compound & space group & system & method & maximum distance from Pb to its first-shell neighbors [Å] & volume strain εV [%] \\
\hline
PbSiC2 & Pmm2 & at 0.5 GPa & r2SCAN+rVV10 & 2.669 & -1.079 \\